Simulation summary

[r2SCAN] orthorhombic CuPt5 (space group Cmmm, no. 65): unscreened plasma energy of free electrons = 5.61 eV, least unscreened plasma energy over polarisations = 4.82 eV, plasmonic quality −ε1/ε2 at 633 nm = 0.94, sunlight absorbed by an opaque piece = 22 %, daylight through a 10 nm film = 18 %, width of hyperbolic range = 0.00 eV
[r²SCAN+rVV10] monoclinic Ba6Te3SeS2 (space group C2/m, no. 12), at T = 300 K: lattice thermal conductivity = 3.4 W/(m K), isotopically pure lattice thermal conductivity = 3.4 W/(m K), lattice thermal conductivity in 100 nm grains = 2.3 W/(m K), lattice thermal diffusivity = 3.2 mm²/s, isochoric heat capacity = 1.06 MJ/(m³ K), heat capacity weighted anharmonic linewidth percent of frequency = 1.7
[HSE06] monoclinic Pb7S3Se3Te (space group Cm, no. 8): calculated widest gap near the Fermi level = 0.787 eV, calculated gap between filled and empty levels = 0.787 eV
[r2SCAN] Y2NiAl8 (space group P4/mmm): mean Bader charge (Y) = 1.26 e, mean Bader charge (Ni) = -3.36 e, mean Bader charge (Al) = 0.10 e
[r2SCAN] Heusler Cu2HfAl (space group Fm-3m): states at the Fermi level per eV per atom of its element (Cu 3d) = 0.076, states at the Fermi level per eV per atom of its element (Hf 5d) = 0.58, states at the Fermi level per eV per atom of its element (Al 3p) = 0.18
[r²SCAN+rVV10] amorphous HfScOxNy (Hf:Sc = 65:35, O:N = 50:50) (remark: a learned potential made the glass; this method failed its lab check; its conductivities tend to be low): Allen-Feldman thermal conductivity (100 K) = 0.396 W/(m K), Allen-Feldman thermal conductivity (150 K) = 0.549 W/(m K), Allen-Feldman thermal conductivity (200 K) = 0.666 W/(m K), Allen-Feldman thermal conductivity (250 K) = 0.752 W/(m K), Allen-Feldman thermal conductivity (400 K) = 0.890 W/(m K), Allen-Feldman thermal conductivity (500 K) = 0.933 W/(m K)
[HSE06] orthorhombic YGe3 (space group Cmcm, no. 63), (010) plane strained biaxially by +2.4%: density of states within about 0.2 eV of the Fermi level = 0.287 states/eV per atom, energy relative to the unstrained cell = 12.16 meV/atom, mean in-plane stress, positive in tension = 3.730 GPa
[r²SCAN+rVV10] PbFI on PbI2: binding energy = 8.69 meV/Å², spacing = 3.785 Å
[r2SCAN] Fe2Rh5Sn (space group Pbam): net moment = 1.19 μB per atom
[r2SCAN] hexagonal PdLaGe (space group P-6m2, no. 187): energy of formation = -0.99 eV per atom
[PBEsol] cubic InTi7N2 (space group Fm-3m, no. 225): lowest optical phonon at the zone centre (negative if imaginary) = 94.95 cm⁻¹
[r2SCAN] cubic Al16Pt7Zr6 (space group Fm-3m, no. 225) (remark: without LO-TO splitting): top optical phonon = 405 cm⁻¹
[r2SCAN] tetragonal SnTi4Sb2 (space group I-42d, no. 122): bulk modulus = 74 GPa
[r²SCAN+rVV10 and r²SCAN] BaSrTe2 (space group R-3m): mean longitudinal polar phonon = 19 meV
[r²SCAN with HSE06 band edges] Tl on amorphous HfO2 (remark: a learned potential made the glass; doubtful): hole barrier = 4.051 eV
[r²SCAN+U and PBEsol+U] tetragonal CrPtSbO6 (space group P42nm, no. 102) (remark: signs depend on the cell's orientation): piezoelectric stress coefficient (e15) = -0.08 C/m², piezoelectric stress coefficient (e31) = -0.04 C/m², piezoelectric stress coefficient (e33) = 0.09 C/m²
[r²SCAN+U] KCrP2O7 (space group P21/c): energy above hull = 0.0 meV/atom, density = 3.08 g/cm³
[phonons alone in r²SCAN, at 300 K] cubic PdBaGe (space group P213, no. 198): mean free path of electrons at 300 K in r2SCAN, with any correction for spin-orbit coupling = 10.5 nm, phonon-limited resistivity at 300 K in r2SCAN, with any correction for spin-orbit coupling = 48.67 μΩ cm
[MACE-MPA-0 (machine-learned potential)] Ti2AlSb3 (space group P-4m2): shear modulus (Hill average) = 55.81 GPa, Young's modulus (Hill average) = 138.8 GPa, elastic constant C11 = 163.8 GPa, elastic constant C12 = 84.32 GPa, elastic constant C13 = 46.12 GPa, elastic constant C33 = 142.3 GPa
[r2SCAN] orthorhombic PtPd3W2 (space group Pmm2, no. 25): resistivity times mean free path along worst axis = 23.5 ×10⁻¹⁶ Ω m²
[r²SCAN with HSE06 band edges] cubic Ti3Zn2O8, Zn_Ti: transition level above valence band (-1/-2) = 1.63 eV, transition level below conduction band (-1/-2) = 2.79 eV
[r²SCAN+rVV10] rhombohedral GaNiSrBa (space group R3m, no. 160): shear modulus = 3.2 GPa, Young's modulus = 9.0 GPa, Poisson ratio = 0.42, density = 4.39 g/cm³, hydrostatic bulk modulus = 18.3 GPa, universal anisotropy index = 10
[r²SCAN+rVV10 with HSE06 band edges] monoclinic SnHPO4 (space group P21/c, no. 14), Cl_O, 4e site (0.49, 0.08, 0.77), in equilibrium with the decomposition products of the host: formation energy with Fermi level in mid gap = 1.70 eV
[PBEsol] cubic Fe3MnN4 (space group P-43m, no. 215): reflectance at 589 nm = 64.73 %, refractive index at 193 nm = 1.276